Simulation summary

r²SCAN gives Ru2PtBa6O12Cl2 (P-3m1, #164) a highest phonon frequency of 773 cm-1, a mean phonon frequency of 269 cm-1, a Debye temperature of the mean phonon frequency of 516 K, a widest phonon gap of 29 cm-1, a zero point energy of 50.1 meV/atom and an isochoric specific heat at 298 K of 0.324 J/(g K).
r²SCAN gives InCuLa (P-62m, #189) a highest phonon frequency of 175 cm-1, a mean phonon frequency of 103 cm-1, a Debye temperature of the mean phonon frequency of 197 K, a widest phonon gap of 17 cm-1, a zero point energy of 19.1 meV/atom and an isochoric specific heat at 298 K of 0.231 J/(g K).
r²SCAN predicts that MgRuO4 (P2/c) (remark: may be too low, without LO-TO splitting) has a highest phonon frequency of 853 cm-1.
r²SCAN+rVV10 gives fibrous red elemental phosphorus a highest phonon frequency of 476 cm-1, a mean phonon frequency of 295 cm-1, a Debye temperature of the mean phonon frequency of 566 K, a widest phonon gap of 35 cm-1, a zero point energy of 54.9 meV/atom and an isochoric specific heat at 298 K of 0.666 J/(g K). Experimentally, P (red) has a Debye temperature of 325 K (0 K).
r²SCAN+rVV10 predicts that 2H-niobium disulphide (remark: may be too low, without LO-TO splitting) has a highest phonon frequency of 407 cm-1.
r²SCAN predicts that RhGaF6 (R-3, #148) has a highest phonon frequency of 653 cm-1, a highest longitudinal phonon frequency at gamma of 650 cm-1, a mean phonon frequency of 325 cm-1, a Debye temperature of the mean phonon frequency of 623 K, a widest phonon gap of 68 cm-1 and a zero point energy of 60.4 meV/atom.
r²SCAN gives VNbMnSe4 (Cm, #8) (remark: has imaginary modes; may be too low, without LO-TO splitting) a highest phonon frequency of 296 cm-1.
r²SCAN gives PbCdK2 (Cmcm, #63) (remark: may be too low, without LO-TO splitting) a highest phonon frequency of 165 cm-1.
r²SCAN predicts that Al2AuCuO4 (P-6m2, #187) has a highest phonon frequency of 851 cm-1, a highest longitudinal phonon frequency at gamma of 851 cm-1, a mean phonon frequency of 400 cm-1, a Debye temperature of the mean phonon frequency of 767 K, a widest phonon gap of 0 cm-1 and a zero point energy of 74.4 meV/atom.
r²SCAN+rVV10 predicts that GaCuI3Br (P1, #1) has a highest phonon frequency of 254 cm-1, a highest longitudinal phonon frequency at gamma of 254 cm-1, a mean phonon frequency of 107 cm-1, a Debye temperature of the mean phonon frequency of 206 K, a widest phonon gap of 58 cm-1 and a zero point energy of 19.9 meV/atom.
r²SCAN+U gives V2ZnO4 (I41/a, #88) a highest phonon frequency of 695 cm-1, a mean phonon frequency of 377 cm-1, a Debye temperature of the mean phonon frequency of 724 K, a widest phonon gap of 7 cm-1, a zero point energy of 70.2 meV/atom and an isochoric specific heat at 298 K of 0.565 J/(g K).
r²SCAN gives hexagonal delafossite CuYO2 a highest phonon frequency of 733 cm-1, a mean phonon frequency of 303 cm-1, a Debye temperature of the mean phonon frequency of 581 K, a widest phonon gap of 126 cm-1, a zero point energy of 56.3 meV/atom and an isochoric specific heat at 298 K of 0.439 J/(g K).
r²SCAN predicts that Al2BaGeS6 (P1, #1) has a highest phonon frequency of 505 cm-1, a highest longitudinal phonon frequency at gamma of 505 cm-1, a mean phonon frequency of 243 cm-1, a Debye temperature of the mean phonon frequency of 466 K, a widest phonon gap of 80 cm-1 and a zero point energy of 45.1 meV/atom.
r²SCAN+U predicts that Ni2NbBO6 (Pnma) has a highest phonon frequency of 1102 cm-1, a highest longitudinal phonon frequency at gamma of 1102 cm-1, a mean phonon frequency of 450 cm-1, a Debye temperature of the mean phonon frequency of 864 K, a widest phonon gap of 60 cm-1 and a zero point energy of 83.7 meV/atom.
r²SCAN predicts that MgZn2-type Cd2Yb has a highest phonon frequency of 176 cm-1, a mean phonon frequency of 83 cm-1, a Debye temperature of the mean phonon frequency of 160 K, a widest phonon gap of 0 cm-1, a zero point energy of 15.5 meV/atom and an isochoric specific heat at 298 K of 0.185 J/(g K).
r²SCAN+rVV10 gives PbFCl-type barium hydride bromide a highest phonon frequency of 970 cm-1, a highest longitudinal phonon frequency at gamma of 970 cm-1, a mean phonon frequency of 323 cm-1, a Debye temperature of the mean phonon frequency of 620 K, a widest phonon gap of 586 cm-1 and a zero point energy of 60.1 meV/atom.